Simulation summary

Na$_2$MgH$_4$ (space group I4$_1$/acd); r²SCAN; average volume per atom 12.1 Å³/atom